Simulation summary

cubic Tl₃TaS₄ [I4̄3m]; PBE+D3; volume of the conventional unit cell 450.1 Å³; number of formula units Z 2; volume per atom 28.13 Å³
Zr2MgAl [Pmmm]; DFT (r2SCAN); volume of the unit cell (Z = 1) 82.18 Å³
Sr4V4O11 [Pm]; r²SCAN+U; unit-cell volume (Z = 1) 236.4 Å³; volume per atom 12.44 Å³
Ag2SnSb [Fm-3m]; MS-PBEl; cell volume (16 atoms) 352.1 Å³
BiI3 [P-31m]; r²SCAN+rVV10; volume of the unit cell (8 atoms) 344.0 Å³; volume per atom 43.00 Å³
monoclinic Berthollet's salt; revTPSS; volume of the conventional unit cell 186.6 Å³; number of atoms in the cell 10
HfRu2B2 [I4/mmm]; DFT (r2SCAN); unit cell volume 120.2 Å³; number of atoms in the cell 10
W4CuAgGa2 [Pm]; DFT (PBEsol); unit cell volume 122.3 Å³; number of atoms in the cell 8
hexagonal Ta₆FeSb₂ [P6̄2m]; AM05; volume of the conventional unit cell (Z = 1) 157.9 Å³; volume per atom 17.55 Å³
LiCa2Ir [Fm-3m]; DFT (r2SCAN); unit-cell volume (Z = 4) 348.6 Å³; volume per atom 21.79 Å³
monoclinic Cd₃SnS₂F₆ [C2/m]; DFT (r2SCAN); conventional cell volume (Z = 2) 410.4 Å³; volume per atom 17.10 Å³
tetragonal Li₂PdAu [I4/mmm]; DFT (r2SCAN); unit cell volume 113.0 Å³; number of formula units Z 2
orthorhombic NbAgIrCu [Pmmm]; DFT (PBEsol); volume of the unit cell (4 atoms) 60.06 Å³; volume per atom 15.02 Å³
O3-lithium chromite; DFT (r2SCAN) (remark: not the ground state); volume of the unit cell (hexagonal axes, Z = 3) 105.4 Å³
orthorhombic TeO₃ (tellurium(VI) oxide) [Pnma]; MACE-MPA-0+D3(BJ) (machine-learned potential); cell volume V 192.6 Å³; number of formula units Z 4
tetragonal ordered Ge₀.₅Si₀.₅O₂ [P4̄2₁m]; MACE-MPA-0 (machine-learned potential); unit cell volume (12 atoms) 106.4 Å³